Crystal	Space group	Functional	Remark	Result
monoclinic IrPt5Ti6	No. 12	r²SCAN	-	energy above hull 21 meV/atom; cohesive energy 6.28 eV/atom; states at Fermi level 0.58 per eV per atom; unenhanced Sommerfeld coefficient 16.4 mJ/(mol K²); density 13.17 g/cm³; formation energy with spin-orbit coupling -0.967 eV/atom
Ba3InCl3F6	P63/m	r²SCAN	-	vibrational entropy (50 K) 51 J/(mol K); vibrational entropy (100 K) 150 J/(mol K); vibrational entropy (200 K) 312 J/(mol K); vibrational entropy (298 K) 425 J/(mol K); vibrational entropy (600 K) 642 J/(mol K); vibrational entropy (1000 K) 805 J/(mol K)
rhombohedral Ni5Zn	No. 155	PBEsol+DMFT	-	electronic heat capacity coefficient γ 82.26 mJ/(mol K²)
monoclinic CrSe4Te2W2	No. 7	r²SCAN+rVV10	-	vibrational entropy (50 K) 33.3 J/(mol K); vibrational entropy (100 K) 101.7 J/(mol K); vibrational entropy (200 K) 219.6 J/(mol K); vibrational entropy (298 K) 300.6 J/(mol K); vibrational entropy (600 K) 452.7 J/(mol K); vibrational entropy (1000 K) 566.1 J/(mol K)
orthorhombic BiGeLa3	No. 63	r²SCAN+rVV10	-	energy above hull 66 meV/atom; cohesive energy 4.81 eV/atom; states at Fermi level 0.66 per eV per atom; unenhanced Sommerfeld coefficient 7.80 mJ/(mol K²); density 7.03 g/cm³; formation energy with spin-orbit coupling -0.940 eV/atom
orthorhombic AlLu2Ni2	No. 71	PBEsol+DMFT	-	electronic heat capacity coefficient γ 7.610 mJ/(mol K²)
orthorhombic Co3Ga8Pd2	No. 65	r²SCAN	-	energy above hull 53 meV/atom; cohesive energy 3.76 eV/atom; states at Fermi level 0.28 per eV per atom; unenhanced Sommerfeld coefficient 8.5 mJ/(mol K²); density 8.19 g/cm³
monoclinic Cu3Te2	No. 11	r²SCAN	-	energy above hull 24 meV/atom; cohesive energy 3.30 eV/atom; states at Fermi level 0.39 per eV per atom; unenhanced Sommerfeld coefficient 4.55 mJ/(mol K²); density 7.46 g/cm³; formation energy with spin-orbit coupling -0.056 eV/atom
tetragonal Fe2Si2Th	No. 139	r²SCAN	-	energy above hull 0.0 meV/atom; cohesive energy 5.46 eV/atom; states at Fermi level 0.48 per eV per atom; unenhanced Sommerfeld coefficient 5.70 mJ/(mol K²); density 8.08 g/cm³; formation energy with spin-orbit coupling -0.546 eV/atom
Sr5Si4	C2/m	r²SCAN	-	energy above hull 33 meV/atom; cohesive energy 3.56 eV/atom; states at Fermi level 0.32 per eV per atom; unenhanced Sommerfeld coefficient 6.84 mJ/(mol K²); density 3.44 g/cm³
perovskite O3RhTb	-	r²SCAN	-	isochoric heat capacity (50 K) 16.0 J/(mol K); isochoric heat capacity (100 K) 41.0 J/(mol K); isochoric heat capacity (200 K) 77.0 J/(mol K); isochoric heat capacity (298 K) 96.5 J/(mol K); isochoric heat capacity (600 K) 116.0 J/(mol K); isochoric heat capacity (1000 K) 121.5 J/(mol K)
MgWRh2	P4/mmm	PBEsol+DMFT	-	electronic heat capacity coefficient γ 6.236 mJ/(mol K²)
rhombohedral Au6Ba2Cu32La18Rb	No. 166	r²SCAN, harmonic	-	ratio of the lowest phonon gap's upper edge to its lower (1 if there is no gap) by r2SCAN 1; zero-point energy by r2SCAN 19.4 meV per atom; vibrational entropy at 298 K by r2SCAN 2631 J/(mol K)
orthorhombic NTiZr2	No. 71	PBEsol+DMFT	-	electronic heat capacity coefficient γ 7.964 mJ/(mol K²)
a-Zr24.7Hf6.7Si2O66.7	-	r²SCAN+rVV10	a learned potential made the glass	vibrational entropy at 300 K 2.25 k_B per atom; zero-point energy 70.3 meV/atom
MoSi2-type Al2Fe	No. 139	r²SCAN	-	energy above hull 0.0 meV/atom; cohesive energy 4.21 eV/atom; states at Fermi level 0.007 per eV per atom; unenhanced Sommerfeld coefficient 0.051 mJ/(mol K²); density 4.81 g/cm³